Crystal & Symmetry & Theory & Result \\
\hline
monoclinic zirconium sulfide (ZrS₃) & No. 11 & r2SCAN+rVV10 & volume of the conventional unit cell 167.3 Å³; number of atoms in the cell 8; volume per atom 20.91 Å³ \\
Zr3C & P6322 & DFT-LDA & volume of the conventional unit cell (Z = 2) 145.1 Å³ \\
CuRu2I6 & Cm & r2SCAN meta-GGA & volume of the conventional unit cell 536.8 Å³; number of formula units Z 2 \\
orthorhombic strontium niobium selenide (Sr₂Nb₂Se₇) & No. 36 & r2SCAN meta-GGA & volume of the conventional unit cell 1232 Å³; number of atoms in the cell 44; volume per atom 28.00 Å³ \\
tetragonal Mg-Sc-Ir compound MgSc₃Ir₂ & No. 123 & HISS+SOC & volume of the conventional unit cell (Z = 1) 116.7 Å³ \\
triclinic sodium telluride (NaTe) & No. 2 & DFT (PBEsol) & volume of the conventional unit cell 138.2 Å³; number of atoms in the cell 4 \\
MgZr2Al & P4/mmm & r2SCAN meta-GGA & volume of the conventional unit cell 81.80 Å³; number of atoms in the cell 4 \\
Ni2CuAuSe8 & C2/m & rev-vdW-DF2 & volume of the conventional unit cell (Z = 2) 471.5 Å³; volume per atom 19.65 Å³ \\